First-principles data

* cotunnite (PbCl2) [#62], under an applied pressure of 2 GPa: r2SCAN meta-GGA lowest q = 0 optical phonon frequency ν_opt (minus sign if imaginary) 26.71 cm^-1, isotropically averaged linear thermal expansion coefficient (TEC) at 300 K 19.75 ×10⁻⁶ K⁻¹, thermodynamic Grüneisen parameter γ_th at 300 K 1.539, heat capacity at 300 K under constant pressure 74.22 J/(mol K), S at 298.15 K 128.37 J/(mol K); vs measured: PbCl2 (C23, Pnma) at ambient pressure: heat capacity 77.1 J/(mol K) (298.15 K), standard entropy 136.4 J/(mol K) (298 K); PbCl2 (Pnma) at ambient pressure: linear thermal expansion coefficient 31 10⁻⁶/K (293 to 393 K)
* BaNiPF [#129], +1.6% (001) biaxial strain: PBEsol+DMFT Sommerfeld parameter γ 3.508 mJ/(mol K²)
* AgP2 [#14]: r2SCAN meta-GGA heat capacity at constant volume (50 K) 21.0 J/(mol K), heat capacity at constant volume (100 K) 38.1 J/(mol K), heat capacity at constant volume (200 K) 57.6 J/(mol K), heat capacity at constant volume (298 K) 65.7 J/(mol K), heat capacity at constant volume (600 K) 72.3 J/(mol K), heat capacity at constant volume (1000 K) 73.8 J/(mol K); vs measured: heat capacity 72.6 J/(mol K) (298.15 K)
* CoNiSi4 [#166]: r2SCAN+DMFT at 600 K with a fixed double counting magnetic-ion PDOS normalized to the total DOS at the poorer DMFT gap edge (0 when the gap is absent or determined by a wide band) 0.00 %, electronic heat capacity coefficient by DMFT 2.4 mJ/(mol K²)